compound; symmetry; theory; result
Sc2Cu2Zn; Immm, no. 71; r2SCAN; "orbital-resolved DOS at EF for Sc 3d (eV⁻¹ per Sc atom) 1.32; orbital-resolved DOS at EF for Cu 3d (eV⁻¹ per Cu atom) 0.099; orbital-resolved DOS at EF for Zn 3d (eV⁻¹ per Zn atom) 0.014"
TiTaNb4; C2/m, no. 12; r2SCAN; "orbital-resolved DOS at EF for Ti 3d (eV⁻¹ per Ti atom) 1.82; orbital-resolved DOS at EF for Ta 5d (eV⁻¹ per Ta atom) 1.13; orbital-resolved DOS at EF for Nb 4d (eV⁻¹ per Nb atom) 1.27"
La5SiTe4; I4/m, no. 87; r²SCAN+rVV10; "orbital-resolved DOS at EF for La 5d (eV⁻¹ per La atom) 0.80; orbital-resolved DOS at EF for La 4f (eV⁻¹ per La atom) 0.14; orbital-resolved DOS at EF for Si 3p (eV⁻¹ per Si atom) 0.13; orbital-resolved DOS at EF for Te 5s (eV⁻¹ per Te atom) 0.004; orbital-resolved DOS at EF for Te 5p (eV⁻¹ per Te atom) 0.067"
SrYbCd2Bi4; I4mm, no. 107; r²SCAN+rVV10; "orbital-resolved DOS at EF for Sr 4d (eV⁻¹ per Sr atom) 0.097; orbital-resolved DOS at EF for Yb 5d (eV⁻¹ per Yb atom) 0.13; orbital-resolved DOS at EF for Yb 4f (eV⁻¹ per Yb atom) 1.40; orbital-resolved DOS at EF for Cd 4d (eV⁻¹ per Cd atom) 0.003; orbital-resolved DOS at EF for Bi 6s (eV⁻¹ per Bi atom) 0.015; orbital-resolved DOS at EF for Bi 6p (eV⁻¹ per Bi atom) 0.19"
Ag2BiSbTe4; P2/m, no. 10; r²SCAN+rVV10; orbital-resolved DOS at EF for Te 5p (eV⁻¹ per Te atom) 0.14
SrYAg2; P4/mmm, no. 123; r2SCAN; "orbital-resolved DOS at EF for Sr 4d (eV⁻¹ per Sr atom) 1.03; orbital-resolved DOS at EF for Y 4d (eV⁻¹ per Y atom) 1.18; orbital-resolved DOS at EF for Ag 4d (eV⁻¹ per Ag atom) 0.063"
Ta3W; R-3m, no. 166; r2SCAN; "orbital-resolved DOS at EF for Ta 5d (eV⁻¹ per Ta atom) 0.91; orbital-resolved DOS at EF for W 5d (eV⁻¹ per W atom) 0.63"
In4SbS8; Cm, no. 8; r²SCAN+rVV10; "orbital-resolved DOS at EF for In 5s (eV⁻¹ per In atom) 0.001; orbital-resolved DOS at EF for In 5p (eV⁻¹ per In atom) 0.002; orbital-resolved DOS at EF for Sb 5s (eV⁻¹ per Sb atom) 0.087; orbital-resolved DOS at EF for Sb 5p (eV⁻¹ per Sb atom) 0.054; orbital-resolved DOS at EF for S 3p (eV⁻¹ per S atom) 0.055"